Compound & Symmetry & Functional & Unit cell volume [Å³] & Number of formula units Z \\
\hline
Sn4S2SeTe & Pm & PET-OMAD-S (machine-learned potential) & 209.8 & 1 \\